{"compound": "MgS (magnesium sulfide)", "space_group": "R3m", "method": "r2SCAN", "vibrational free energy (50 K) [meV/atom]": 46, "vibrational free energy (100 K) [meV/atom]": 44, "vibrational free energy (200 K) [meV/atom]": 31, "vibrational free energy (298 K) [meV/atom]": 10, "vibrational free energy (600 K) [meV/atom]": -97, "vibrational free energy (1000 K) [meV/atom]": -296}